At the r²SCAN level, TiNb11 (space group No. 65) shows an E_hull of 11 meV/atom, a cohesive energy E_c of 6.28 eV per atom, an electronic density of states at the Fermi level N(E_F) of 1.50 per eV per atom, a bare electronic specific heat coefficient γ of 42.5 mJ/(mol K²) and a ρ of 8.25 g/cm^3.
At the r²SCAN level, Y2ON (space group No. 15) shows an E_hull of 30 meV/atom, a cohesive energy E_c of 6.55 eV per atom, an electronic density of states at the Fermi level N(E_F) of 0.22 per eV per atom, a bare electronic specific heat coefficient γ of 2.08 mJ/(mol K²) and a ρ of 6.08 g/cm^3.
According to r²SCAN, CaInIrO6 (space group No. 163) has an E_hull of 120 meV/atom, a cohesive energy E_c of 4.68 eV per atom, an electronic density of states at the Fermi level N(E_F) of 0.37 per eV per atom, a bare electronic specific heat coefficient γ of 7.74 mJ/(mol K²), a ρ of 6.11 g/cm^3 and a formation energy per atom including spin-orbit coupling of -1.504 eV per atom.
At the r²SCAN level, Mg5InSn4 (space group No. 123) shows an E_hull of 144 meV/atom, a cohesive energy E_c of 2.45 eV per atom, an electronic density of states at the Fermi level N(E_F) of 0.42 per eV per atom, a bare electronic specific heat coefficient γ of 9.9 mJ/(mol K²), a ρ of 5.01 g/cm^3 and a formation energy per atom including spin-orbit coupling of -0.051 eV per atom.
At the r²SCAN level, Ti2TaPt9 (space group No. 123) shows an E_hull of 54 meV/atom, a cohesive energy E_c of 6.52 eV per atom, an electronic density of states at the Fermi level N(E_F) of 0.61 per eV per atom, a bare electronic specific heat coefficient γ of 17.2 mJ/(mol K²), a ρ of 18.41 g/cm^3 and a formation energy per atom including spin-orbit coupling of -0.799 eV per atom.
At the r2SCAN+rVV10 level, TiSnSe3 (space group No. 11) shows an E_hull of 81 meV/atom, a cohesive energy E_c of 4.19 eV per atom, an electronic density of states at the Fermi level N(E_F) of 0.23 per eV per atom, a bare electronic specific heat coefficient γ of 2.70 mJ/(mol K²), a ρ of 5.49 g/cm^3 and a formation energy per atom including spin-orbit coupling of -0.889 eV per atom.
According to r²SCAN, Ba3In2OsO9 (space group Immm) has an E_hull of 0.0 meV/atom, a cohesive energy E_c of 5.21 eV per atom, an electronic density of states at the Fermi level N(E_F) of 0.34 per eV per atom, a bare electronic specific heat coefficient γ of 12.0 mJ/(mol K²), a ρ of 7.51 g/cm^3 and a formation energy per atom including spin-orbit coupling of -2.237 eV per atom.
According to r²SCAN, RhAuZn (space group No. 194) has an E_hull of 91 meV/atom, a cohesive energy E_c of 3.65 eV per atom, an electronic density of states at the Fermi level N(E_F) of 0.16 per eV per atom, a bare electronic specific heat coefficient γ of 1.14 mJ/(mol K²), a ρ of 13.59 g/cm^3 and a formation energy per atom including spin-orbit coupling of -0.217 eV per atom.
At the r²SCAN level, AlTi4Se8 (space group F-43m) shows an E_hull of 0.0 meV/atom, a cohesive energy E_c of 4.56 eV per atom, an electronic density of states at the Fermi level N(E_F) of 0.18 per eV per atom, a bare electronic specific heat coefficient γ of 5.6 mJ/(mol K²) and a ρ of 4.89 g/cm^3.
At the r²SCAN level, BiZnF6 (space group No. 148) shows an E_hull of 53 meV/atom, a cohesive energy E_c of 3.44 eV per atom, an electronic density of states at the Fermi level N(E_F) of 0.27 per eV per atom, a bare electronic specific heat coefficient γ of 5.12 mJ/(mol K²), a ρ of 5.23 g/cm^3 and a formation energy per atom including spin-orbit coupling of -2.243 eV per atom.
According to r²SCAN, Pd8In2As (space group No. 123) has an E_hull of 5 meV/atom, a cohesive energy E_c of 4.19 eV per atom, an electronic density of states at the Fermi level N(E_F) of 0.25 per eV per atom, a bare electronic specific heat coefficient γ of 6.6 mJ/(mol K²) and a ρ of 10.85 g/cm^3.
According to r²SCAN, Pt7InAs2 (space group No. 139) has an E_hull of 57 meV/atom, a cohesive energy E_c of 5.11 eV per atom, an electronic density of states at the Fermi level N(E_F) of 0.28 per eV per atom, a bare electronic specific heat coefficient γ of 6.6 mJ/(mol K²), a ρ of 16.25 g/cm^3 and a formation energy per atom including spin-orbit coupling of -0.272 eV per atom.
According to r²SCAN, Ti3Zn2N (space group No. 213) has an E_hull of 48 meV/atom, a cohesive energy E_c of 4.47 eV per atom, an electronic density of states at the Fermi level N(E_F) of 0.74 per eV per atom, a bare electronic specific heat coefficient γ of 10.50 mJ/(mol K²) and a ρ of 6.02 g/cm^3.
At the r²SCAN level, CrMo2S4 (space group No. 15) shows an E_hull of 16 meV/atom, a cohesive energy E_c of 4.68 eV per atom, an electronic density of states at the Fermi level N(E_F) of 0.19 per eV per atom, a bare electronic specific heat coefficient γ of 3.08 mJ/(mol K²) and a ρ of 5.30 g/cm^3.
According to r²SCAN, SrIr6In6 (space group No. 71) has an E_hull of 46 meV/atom, a cohesive energy E_c of 4.78 eV per atom, an electronic density of states at the Fermi level N(E_F) of 0.73 per eV per atom, a bare electronic specific heat coefficient γ of 22.4 mJ/(mol K²), a ρ of 13.13 g/cm^3 and a formation energy per atom including spin-orbit coupling of -0.249 eV per atom.
According to r²SCAN, Ca3Ag3Zn2 (space group No. 63) has an E_hull of 3 meV/atom, a cohesive energy E_c of 2.52 eV per atom, an electronic density of states at the Fermi level N(E_F) of 0.47 per eV per atom, a bare electronic specific heat coefficient γ of 8.88 mJ/(mol K²) and a ρ of 5.13 g/cm^3.